Calculated properties

## Ta2WO6 in P42/mnm
r²SCAN+U results
gap slope with pressure: 4.1 meV/GPa
calculated gap slope with log volume: -0.97 eV
calculated least direct gap slope with log volume: -1.89 eV
log moment slope with log volume: 0.70
hydrostatic bulk modulus: 238 GPa

## YSc2InO in P4/mmm, no. 123
DFT-r2SCAN results
width of hyperbolic range: 0.00 eV
mean interband ε2 from 800 to 2500 nm: 16

## Y2Pd2O5 in P4_2/m, no. 84
DFT-r2SCAN results
electron Frohlich coupling: 2.20
electron polaron binding: 103 meV
electron polaron mass: 2.4 m_e
hole Frohlich coupling: 3.01
hole polaron binding: 142 meV
hole polaron mass: 5.5 m_e

## CuZn6Ga2 in Immm, no. 71
DFT-r2SCAN results
states at the Fermi level per eV per atom of its element (Cu 3d): 0.049
states at the Fermi level per eV per atom of its element (Zn 3d): 0.011
states at the Fermi level per eV per atom of its element (Ga 4s): 0.053
states at the Fermi level per eV per atom of its element (Ga 4p): 0.57

## KLi2SnF8 in P-1, no. 2
DFT-r2SCAN results
formation energy: -2.73 eV per atom

## SrCaI4 in P2/m, no. 10
r²SCAN+rVV10 results
energy above hull: 12 meV/atom
cohesive energy: 3.55 eV/atom
density: 4.09 g/cm³
formation energy with spin-orbit coupling: -1.865 eV/atom

## Y3Mg2Sb3O14 in R-3m
DFT-r2SCAN results
remark: has imaginary modes
electronic permittivity: 3.77
refractive index: 1.94
birefringence: 0.001
reflectance below the gap: 0.102
electronic polarisability: 30.5 Å³ per formula unit
highest polar longitudinal frequency: 793 cm-1

## Ca3SeS2 in Immm, no. 71
DFT-r2SCAN results
elastic constant (C11): 110 GPa
elastic constant (C12): 22.5 GPa
elastic constant (C13): 41.6 GPa
elastic constant (C22): 128 GPa
elastic constant (C23): 22.4 GPa
elastic constant (C33): 110 GPa

## CdCN2 in R-3m, no. 166, vanadium atom occupying a Cd lattice site, 25% V
PBEsol+DMFT results
largest lasting moment of a d shell in the paramagnet: 2.964 μB
largest instantaneous moment of a d shell: 3.063 μB

## I in I4/mmm, no. 139
DFT-HSE06 results
density of states within about 0.2 eV of the Fermi level: 0.417 states/eV per atom

## VNi2Ir2 in C2/m, no. 12
DFT-r2SCAN results
plasma frequency: 4.30 eV
rms Fermi velocity: 2.59 ×10⁵ m/s
resistivity times mean free path: 7.97 ×10⁻¹⁶ Ω m²
lowest plasma frequency: 4.03 eV
highest plasma frequency: 4.63 eV
resistivity times mean free path along best axis: 7.44 ×10⁻¹⁶ Ω m²

## La3MnAl3Ge2 in P-62m
DFT-r2SCAN results
field gradient Vzz (La): 7.69 ×10²¹ V/m²
field gradient's asymmetry (La): 0.32
quadrupole coupling size (La): 38.3 MHz
highest NQR line (La): 8.12 MHz
field gradient Vzz (Mn): -3.56 ×10²¹ V/m²
field gradient's asymmetry (Mn): 0.00

## LaZn3Si2 in C2/m, no. 12
DFT-r2SCAN results
bulk modulus: 78 GPa

## NbSeCl3 in P2/c, no. 13
r²SCAN+rVV10 and r²SCAN results
mean longitudinal polar phonon: 26 meV

## U2(C2O4)F6·2H2O in C2/c, no. 15, at 300 K
r²SCAN+U results
median speed (heat carriers along the best direction): 2.3 km/s

## AgIr5S8 in F-43m
DFT-r2SCAN results
magnetisation: 0.093 T
spin polarisation at Fermi level: 100 %

## KNd2CuS4 in Cmcm
DFT-r2SCAN results
formation energy: -1.89 eV per atom

## Ti3Ga/BeTe(001) contact
DFT-r2SCAN results
interface energy: 0.66 J/m²

## AgZr3 in I4/mmm
DFT-PBEsol results
density of states within about 0.2 eV of the Fermi level: 1.120 states/eV per atom
mean Fermi velocity: 2.884 10⁵ m/s
resistivity times mean free path, ρλ (mean over directions): 11.79 10⁻¹⁶ Ω m²
resistivity times mean free path, ρλ (in the basal plane): 11.67 10⁻¹⁶ Ω m²
resistivity times mean free path, ρλ (along c): 12.03 10⁻¹⁶ Ω m²

## TaSeS in P-3m1, no. 164, on the lattice of ZrSeS
rev-vdW-DF2 results
density of states within about 0.4 eV of the Fermi level: 0.698 states/eV per atom

## zinc-blende GaAs in F-43m, no. 216, point defect Si_As, in the growth that favours it most
r²SCAN with HSE06 band edges results
formation energy with Fermi level at valence band top (charge 0): 0.90 eV
formation energy with Fermi level at valence band top (charge -1): 0.93 eV

## CsIO3 in Pmn2_1, no. 31
DFT-r2SCAN results
largest shear thickness coupling k2: 25.0 %
largest clamped film e31f: 0.33 C/m²
largest harvesting figure: 1.5 GPa

## La2CuAu in Pmn2_1, no. 31
DFT-r2SCAN results
resistivity times mean free path along worst axis: 35.8 ×10⁻¹⁶ Ω m²

## Zr4Co4Si7 in I4/mmm, no. 139
DFT-r2SCAN results
unscreened plasma energy of free electrons: 2.17 eV
least unscreened plasma energy over polarisations: 1.69 eV
lowest plasmon: 20.16 eV
sunlight absorbed by an opaque piece: 48 %
daylight through a 10 nm film: 28 %
width of hyperbolic range: 0.00 eV